In2Au2Sb (space group P3m1, No. 156), P = 3 GPa; BEEF-vdW; density of states within about 0.2 eV of the Fermi energy: 0.418 states/eV per atom
VKOBr4 (space group C2, No. 5); r2SCAN+rVV10; energy of exfoliation: 14.9 meV Å⁻²; exfoliation energy: 64 meV atom⁻¹; IE (monolayer): 7.10 eV; electron affinity of the monolayer: 6.22 eV
Nb4TaSe2S2 (space group C2/m, No. 12); DFT-LDA; formation energy per atom: -0.90 eV/atom
PtSiSb (space group Pbca, No. 61), tin dopant on an antimony site (Sn_Sb); HSE; (0/1-) charge transition level above the VBM: 0.00 eV; (0/1-) charge transition level below the CBM: 0.38 eV
SrCuTeO6 (space group P312); r²SCAN; valence-band hole effective mass within the ab plane: 12 mₑ; hole effective mass along [001]: 10 mₑ
WMn3B4 (space group Pm); r2SCAN + spin-orbit coupling; W orbital moment for magnetization along the b axis: -0.003 Bohr magnetons
RuSr2RbO5 (space group Immm, No. 71); HSE; calculated lowest direct bandgap: 2.83 eV
cubic K2PtCl6 (100)/tetragonal K2PdCl4 (001); r2SCAN+rVV10; interfacial work of separation: 0.590 J/m²; shortest film–substrate distance: 3.25 Å; interface dipole potential: 0.722 eV
Au4Pd4Mn (space group I4/mmm, No. 139); r²SCAN; elastic constant C11: 228 GPa; elastic constant C12: 109 GPa; elastic constant C13: 146 GPa; elastic constant C33: 200 GPa; elastic constant C44: 63.9 GPa; elastic constant C66: 30.4 GPa
layered LiFeSO5H; HSE; calculated lowest direct bandgap: 4.23 eV
WHf5Ba24O36 (space group P-3, No. 147); HSE; calculated Eg: 1.38 eV
Sn3Pb3SeS5 (space group Cm, No. 8), under biaxial strain of +1.5% in the (100) plane; r²SCAN; volume per atom: 28.1 Å³ per atom
ZnTlF3 (space group Pm-3m); AFQMC; cohesive energy Ec: 3.596 eV/atom
C8H14N2O7S2 (space group P2/c, No. 13); HSE; calculated Eg: 4.91 eV
Cu3Pt12Fe (space group P4/mmm, No. 123); r²SCAN; average partial charge on iron by Bader partitioning: 1.07 e; average partial charge on platinum by Bader partitioning: -0.21 e; average partial charge on copper by Bader partitioning: 0.50 e
Np2FeKS4 (space group Cmcm, No. 63); r²SCAN; calculated lowest direct bandgap: 0.14 eV; calculated electronic band gap Eg with SOC included: 0.00 eV